Simulation summary

compound; space group; functional; result
Ni5CuIn2; R-3m; PET-OMat-S (machine-learned potential); "cell volume (hexagonal axes) 316.2 Å³; number of atoms in the cell 24"
Sn2PbSiO8; Cmmm; PET-MAD-S 1.6+D3(BJ) (machine-learned potential); "cell volume 270.5 Å³; number of atoms in the cell 24; volume per atom 11.27 Å³"